Task: estimate the HSE06 result for melilite-type Y$_{2}$Be$_{2}$SiO$_{7}$.
Answer: calculated band gap 7.0 eV

Q: What does r2SCAN give for MnCo3As4 (space group P2/m)?
A: The calculated band gap is 0.0 eV.

Q: What does HSE06 give for orthorhombic CeMn2GeN (space group No. 63)?
A: The calculated band gap is 0.0 eV.

Q: What does HSE06 give for KAlSiO$_{4}$ (space group #82)?
A: The calculated band gap is 6.5 eV.

Q: What does HSE06 give for Sr2Ag2SeTeF2 (space group P4mm)?
A: The calculated band gap is 1.9 eV.

Q: What does HSE06 give for ordered MnIn$_{0.5}$Ga$_{0.5}$O$_{3}$ (space group #146)?
A: The calculated band gap is 1.7 eV.

Q: What does HSE06 give for TiSn(BO$_{3}$)$_{2}$ (space group #148)?
A: The calculated band gap is 3.2 eV.

Q: What does r2SCAN give for Ru$_{4}$CuAl$_{5}$ (space group #123)?
A: The calculated band gap is 0.0 eV.

Task: estimate the r2SCAN result for CaCo$_{2}$O$_{4}$ (space group #62).
Answer: calculated band gap 1.3 eV

Task: estimate the HSE06 result for MgSi$_{16}$O$_{32}$ (space group #10).
Answer: calculated band gap 3.2 eV

Task: estimate the r2SCAN+rVV10 result for CuTiSn$_{2}$Se$_{5}$ (space group #36).
Answer: calculated band gap 0.0 eV

Task: estimate the HSE06 result for Ba$_{2}$PuO$_{6}$ (space group #12).
Answer: calculated band gap 0.9 eV

Q: What does GW (G0W0@r2SCAN) give for ordered ZnGeAs$_{0.5}$P$_{1.5}$ (space group #5)?
A: The calculated band gap is 1.9 eV.

Task: estimate the HISS result for Ta$_{2}$Zr$_{3}$VN$_{6}$ (space group #187).
Answer: calculated band gap 0.0 eV

Task: estimate the HSE06 result for silver tantalate (AgTaO$_{3}$) (space group #12).
Answer: calculated band gap 3.3 eV

Task: estimate the HSE06 result for Co$_{3}$Ga$_{2}$SnGe (space group #15).
Answer: calculated band gap 0.0 eV

Task: estimate the HSE06 result for Rb$_{2}$HgNp$_{3}$O$_{12}$ (space group #12).
Answer: calculated band gap 2.7 eV

Q: What does r2SCAN+rVV10 give for C$_{24}$H$_{32}$N$_{2}$O$_{4}$ (space group #2)?
A: The calculated band gap is 1.1 eV.

Task: estimate the HSE12s result for ScPt$_{2}$Cu (space group #139).
Answer: calculated band gap 0.0 eV

Task: estimate the r2SCAN result for Y$_{4}$RhAl$_{3}$ (space group #25).
Answer: calculated band gap 0.0 eV

Task: estimate the HSE06 result for BaFe$_{2}$F$_{8}$ (space group #5).
Answer: calculated band gap 5.2 eV

Q: What does HISS+SOC give for the (001) surface plane of CsAu$_{2}$F$_{7}$ (space group #15) (9.4 Å thick film)?
A: The calculated band gap is 5.1 eV.

Task: estimate the HSE06 result for VCu7 (space group Fm-3m).
Answer: calculated band gap 0.0 eV

Q: What does HSE06 give for ordered Mg$_{0.25}$Cd$_{0.25}$Hg$_{0.5}$S (space group #160)?
A: The calculated band gap is 1.3 eV.

Q: What does HSE06 give for Na$_{3}$CoO$_{2}$ (space group #136)?
A: The calculated band gap is 2.7 eV.

Q: What does r2SCAN+rVV10 give for Ca$_{3}$Pr$_{4}$C$_{2}$Br$_{10}$ (space group #12) (remark: 4f levels left out)?
A: The calculated band gap is 1.9 eV.

Task: estimate the HSE06 result for the (100) surface plane of cobalt distannide (CoSn$_{2}$) (space group #140) (6.3 Å thick film).
Answer: calculated band gap 0.0 eV

Task: estimate the HISS result for PdAgZn2 (space group Fm-3m).
Answer: calculated band gap 0.0 eV

Q: What does HISS give for LiMgPdSn (space group F-43m)?
A: The calculated band gap is 0.0 eV.

Measurements on Y2O3 (cubic, Ia-3) find a band gap of 5.6 eV.
Task: estimate the r2SCANh result for A-type Y2O3 (space group P-3m1).
Answer: calculated band gap 5.5 eV

Q: What does HSE06 give for ordered YTe$_{0.75}$Se$_{0.25}$ (space group #166)?
A: The calculated band gap is 0.0 eV.

Task: estimate the HISS result for the (001) surface of HfTi2GeO8 (space group Immm) (9.8 Å film).
Answer: calculated band gap 3.9 eV